{"compound": "LaY₆Pd₃", "space_group": "Cmc2₁, orthorhombic", "method": "DFT (r2SCAN)", "magnetization M [μB/atom]": 0.00}
{"compound": "SrCa6Mg6", "space_group": "Immm", "method": "DFT (r2SCAN)", "width of the energy range where the principal components of Re ε differ in sign [eV]": 0.00, "mean imaginary dielectric constant ε₂ due to interband transitions at wavelengths of 800 to 2500 nm": 23}
{"compound": "La₂Ta₂O₅Se₂", "space_group": "I4/mmm, tetragonal", "method": "hybrid DFT (HSE06)", "largest magnitude of the magnetisation integrated over one Ta-centred atomic sphere [μ_B]": 0.20}
{"compound": "La₂RhPt₄Ga₃", "space_group": "P4̄m2, tetragonal", "method": "DFT (r2SCAN)", "Drude plasma energy ħΩ_p [eV]": 2.95, "√⟨v_F²⟩ [×10⁵ m/s]": 3.02, "ρλ [×10⁻¹⁶ Ω m²]": 18.7, "ω_p,min [eV]": 2.51, "ħω_p (max) [eV]": 3.15, "product of resistivity and electron mean free path along the most favourable axis [×10⁻¹⁶ Ω m²]": 16.8}